DFT results

## Be2AlF7 (P21)
r²SCAN+rVV10 results
computed band gap: 9.11 eV